compound	symmetry	method	result
C₇H₇CuINO₂	P2₁/c	r2SCAN+rVV10	V_zz(N) -6.50 ×10²¹ V/m²; η_Q(N) 0.09; abs(C_Q) for N 3.21 MHz; highest ν_NQR(N) 2.48 MHz; V_zz(Cu) -5.62 ×10²¹ V/m²; η_Q(Cu) 0.16
Cs2KIrCl6	Fm-3m	r2SCAN+rVV10	V_zz(Cs) 0.00 ×10²¹ V/m²; V_zz(K) 0.00 ×10²¹ V/m²; V_zz(Ir) 0.00 ×10²¹ V/m²; V_zz(Cl) 18.7 ×10²¹ V/m²; η_Q(Cl) 0.00; abs(C_Q) for Cl 37.0 MHz
PdPtAg₁₄	Amm2	r2SCAN meta-GGA	V_zz(Pd) -3.29 ×10²¹ V/m²; η_Q(Pd) 0.34; abs(C_Q) for Pd 52.5 MHz; highest ν_NQR(Pd) 15.4 MHz
Cu₂CrTe₄	I4̄2m	r2SCAN+rVV10	V_zz(Cu) -1.77 ×10²¹ V/m²; η_Q(Cu) 0.32; abs(C_Q) for Cu 9.40 MHz; highest ν_NQR(Cu) 4.78 MHz; V_zz(Cr) 0.97 ×10²¹ V/m²; η_Q(Cr) 0.26